Calculated properties

crystal & symmetry & case & method & remark & result \\
\hline
AlV4Mo5 & P4/mmm & on the lattice of AlNb4Mo5 & r²SCAN & - & density of states within about 0.2 eV of the Fermi energy 1.141 states/eV per atom \\
MoPt4 & I4/m & (100) surface, 9.3 Å film & GGA-PBEsol & - & density of states within about 0.2 eV of the Fermi energy 0.879 states/eV per atom \\
InBi intermetallic & P-6m2 & uniaxial ε_[0001] = +2%, ε⊥ = 0 & TM & doubtful: it relaxed to a cell whose proportions differ from the given one's by over 8% & density of states within about 0.2 eV of the Fermi energy 0.536 states/eV per atom; Fermi velocity averaged over the Fermi surface 10.68 10⁵ m/s; elastic strain energy 2.372 meV per atom; uniaxial stress (tension positive) 1.297 GPa \\
Cu4As & I4/m & +2.4% uniaxial strain along [110] & SOGGA11 & - & density of states within about 0.2 eV of the Fermi energy 0.333 states/eV per atom; elastic strain energy 1.655 meV per atom; uniaxial stress (tension positive) 1.600 GPa \\
RhPd3Zn4 & P4/mmm & - & HSEsol & - & density of states within about 0.2 eV of the Fermi energy 0.161 states/eV per atom \\
titanium chromium sulfide (TiCr2S6) & C2/m & +1.5% axial strain in the [010] direction & rVV10 & - & density of states within about 0.2 eV of the Fermi energy 0.475 states/eV per atom; spin polarization near the Fermi level 66.33 %; maximum spin magnetic moment on a single atom 2.280 μ_B; elastic strain energy 1.332 meV per atom; uniaxial stress (tension positive) 1.635 GPa \\
Ta3Ru intermetallic & Pm-3n & - & vdW-DF-cx & - & density of states within about 0.2 eV of the Fermi energy 0.640 states/eV per atom \\
Mg6Rh2Pt intermetallic & P-3m1 & - & r²SCAN & - & density of states within about 0.2 eV of the Fermi energy 0.261 states/eV per atom \\
MnFe7 & Fm-3m & on the lattice of MnNi7 & r²SCAN & - & density of states within about 0.2 eV of the Fermi energy 0.740 states/eV per atom; spin polarization near the Fermi level -62.57 %; maximum spin magnetic moment on a single atom 3.194 μ_B \\
palladium germanide (Pd4Ge) & P4/nbm & - & PBEsol+SOC & doubtful & density of states within about 0.2 eV of the Fermi energy 0.492 states/eV per atom \\
cesium nickel hydride (CsNiH) & Cmcm & - & r²SCAN+rVV10 & - & density of states within about 0.2 eV of the Fermi energy 0.323 states/eV per atom \\
MgSc5Ir4 & P4/mmm & (110) surface, 8.9 Å film & HSE & - & density of states within about 0.2 eV of the Fermi energy 0.576 states/eV per atom \\
Ru6AlSi & P4/mmm & - & PBEsol+SOC & - & density of states within about 0.2 eV of the Fermi energy 1.577 states/eV per atom \\
BaZrN2 & R-3m & - & optB88-vdW & doubtful: the average over energy may be far from the value at the Fermi level itself, and can even change the other way & density of states within about 0.2 eV of the Fermi energy 0.148 states/eV per atom \\
scandium hafnium nitride (Sc2HfN3) & P-3m1 & - & PBEsol+SOC & - & density of states within about 0.2 eV of the Fermi energy 0.180 states/eV per atom \\
BaTi2AlO6 & Cm & +2% uniaxial strain along [001] & GGA-PBEsol & - & density of states within about 0.2 eV of the Fermi energy 0.315 states/eV per atom; spin polarization near the Fermi level 78.71 %; maximum spin magnetic moment on a single atom 0.532 μ_B; elastic strain energy 3.697 meV per atom; uniaxial stress (tension positive) 5.543 GPa \\
C15 TaCo2 & Fd-3m & - & revTPSS & - & density of states within about 0.2 eV of the Fermi energy 1.290 states/eV per atom; spin polarization near the Fermi level -25.48 %; maximum spin magnetic moment on a single atom 0.361 μ_B \\
Ta5Pd intermetallic & P4/mmm & (110)-oriented surface, 9.3 Å slab & HISS+SOC & - & density of states within about 0.2 eV of the Fermi energy 0.735 states/eV per atom \\
CaLaPd4Ga2 intermetallic & P-6m2 & (11-20)-oriented surface, 10.9 Å slab & r²SCAN+SOC & doubtful & density of states within about 0.2 eV of the Fermi energy 0.534 states/eV per atom \\
RaSr2RhO5 & Immm & - & GGA-PBEsol & doubtful: the average over energy may be far from the value at the Fermi level itself, and can even change the other way & density of states within about 0.2 eV of the Fermi energy 0.491 states/eV per atom \\
barium gold magnesium silicide (BaAuMg2Si) & I4mm & - & GGA-PBEsol & - & density of states within about 0.2 eV of the Fermi energy 0.400 states/eV per atom; Voigt–Reuss–Hill shear modulus 30.74 GPa; E_VRH 77.77 GPa; c11 99.44 GPa; c12 22.62 GPa; c13 41.47 GPa \\
VCrFe4 intermetallic & F-43m & - & GGA-PBEsol & doubtful & density of states within about 0.2 eV of the Fermi energy 1.145 states/eV per atom; spin polarization near the Fermi level 29.63 %; Voigt–Reuss–Hill shear modulus 136.4 GPa; E_VRH 333.8 GPa; c11 358.5 GPa; c12 122.5 GPa \\
calcium nickel phosphide (Ca2NiP) & Amm2 & - & GGA-PBEsol & - & density of states within about 0.2 eV of the Fermi energy 0.670 states/eV per atom; Fermi velocity averaged over the Fermi surface 2.534 10⁵ m/s; Voigt–Reuss–Hill shear modulus 28.67 GPa; E_VRH 73.44 GPa; directionally averaged bare plasma frequency 2.701 eV; ρ × λ (directional average) 21.95 10⁻¹⁶ Ω m² \\
BaSc4Al5 & P4/mmm & (101) surface, 13.6 Å film & rev-vdW-DF2 & - & density of states within about 0.2 eV of the Fermi energy 0.701 states/eV per atom \\